Formula & Space group & Theory & Result \\
\hline
Li3ScPd4 & Im-3m & PBEsol & volume of the unit cell 224.3 Å³; number of formula units Z 2 \\
Na2NiCuAs2 & P-6m2 & HSE06 & volume of the unit cell (Z = 1) 119.7 Å³; volume per atom 19.95 Å³ \\
SrAu4S3 & C2/m & r²SCAN & volume of the unit cell 804.8 Å³; number of atoms in the cell 32; volume per atom 25.15 Å³ \\
Ag7Sn & P-6m2 & PBEsol & volume of the unit cell (8 atoms) 138.7 Å³; volume per atom 17.34 Å³ \\
RbO4Cl & F-43m & LDA & volume of the unit cell (24 atoms) 395.4 Å³; volume per atom 16.48 Å³ \\
NaSmTe2 & R-3m & r2SCAN+rVV10 & volume of the unit cell (hexagonal axes) 385.2 Å³; number of atoms in the cell 12 \\
Mg5Zn & Pmma & HSE06 & volume of the unit cell 258.3 Å³; number of atoms in the cell 12 \\
La2Si3O9 & P6_3/m & MACE-MPA-0+D3(BJ) (machine-learned potential) & volume of the unit cell 402.9 Å³; number of atoms in the cell 28 \\